Calculated properties

r2SCAN+rVV10 predicts that an epitaxial SrZrO$_3$/Ge(100) stack, with 4 added O atoms (remark: an idealized interface; not checked against measurements) has an inverse interface capacitance with frozen ions of 7.7 m²/F and an added equivalent oxide thickness with frozen ions of 2.7 Å.